Simulation summary

[r2SCAN] ScHf4Ru5 (No. 123): energy above the ground-state hull = 6 meV/atom, cohesive energy = 6.94 eV per atom, density of states at the Fermi energy = 0.23 per eV per atom, γ_band = 5.3 mJ/(mol K²), mass density = 12.51 g/cm³, DFT+SOC formation energy = -0.847 eV per atom
[r2SCAN] TiVAl (No. 194): energy above the ground-state hull = 46 meV/atom, cohesive energy = 4.61 eV per atom, density of states at the Fermi energy = 0.39 per eV per atom, γ_band = 2.76 mJ/(mol K²), mass density = 4.47 g/cm³
[r2SCAN] Ag7MgF12 (R-3): energy above the ground-state hull = 103 meV/atom, cohesive energy = 3.16 eV per atom, density of states at the Fermi energy = 0.29 per eV per atom, γ_band = 13.8 mJ/(mol K²), mass density = 4.11 g/cm³
[r2SCAN+rVV10] BaSrIr2Si2 (No. 99): energy above the ground-state hull = 0.0 meV/atom, cohesive energy = 5.64 eV per atom, density of states at the Fermi energy = 0.48 per eV per atom, γ_band = 6.78 mJ/(mol K²), mass density = 7.11 g/cm³, DFT+SOC formation energy = -0.787 eV per atom
[r2SCAN] Th2OsZn (No. 11): energy above the ground-state hull = 36 meV/atom, cohesive energy = 5.71 eV per atom, density of states at the Fermi energy = 0.67 per eV per atom, γ_band = 6.32 mJ/(mol K²), mass density = 12.22 g/cm³, DFT+SOC formation energy = -0.356 eV per atom
[r2SCAN] Fe5NiIr4 (No. 123): energy above the ground-state hull = 32 meV/atom, cohesive energy = 5.80 eV per atom, density of states at the Fermi energy = 0.37 per eV per atom, γ_band = 8.8 mJ/(mol K²), mass density = 14.14 g/cm³, DFT+SOC formation energy = -0.148 eV per atom
[r2SCAN] CaGaAl2 (No. 62): energy above the ground-state hull = 21 meV/atom, cohesive energy = 3.39 eV per atom, density of states at the Fermi energy = 0.28 per eV per atom, γ_band = 2.60 mJ/(mol K²), mass density = 3.12 g/cm³
[r2SCAN] Ta5VMo6 (Immm): energy above the ground-state hull = 30 meV/atom, cohesive energy = 6.69 eV per atom, density of states at the Fermi energy = 0.61 per eV per atom, γ_band = 17.3 mJ/(mol K²), mass density = 13.02 g/cm³, DFT+SOC formation energy = -0.172 eV per atom
[r2SCAN] Ti5FeSn3 (Pbcm): energy above the ground-state hull = 0.0 meV/atom, cohesive energy = 4.58 eV per atom, density of states at the Fermi energy = 0.64 per eV per atom, γ_band = 13.59 mJ/(mol K²), mass density = 6.73 g/cm³, DFT+SOC formation energy = -0.371 eV per atom
[r2SCAN] Sc3Mg12Ag (No. 123): energy above the ground-state hull = 18 meV/atom, cohesive energy = 2.26 eV per atom, density of states at the Fermi energy = 0.55 per eV per atom, γ_band = 20.6 mJ/(mol K²), mass density = 2.50 g/cm³
[r2SCAN] HfMnSb (Pnma): energy above the ground-state hull = 44 meV/atom, cohesive energy = 4.42 eV per atom, density of states at the Fermi energy = 0.65 per eV per atom, γ_band = 4.62 mJ/(mol K²), mass density = 10.3 g/cm³, DFT+SOC formation energy = -0.371 eV per atom
[r2SCAN] Mn3Pd4Cu (No. 69): energy above the ground-state hull = 0.0 meV/atom, cohesive energy = 4.21 eV per atom, density of states at the Fermi energy = 0.23 per eV per atom, γ_band = 4.40 mJ/(mol K²), mass density = 9.45 g/cm³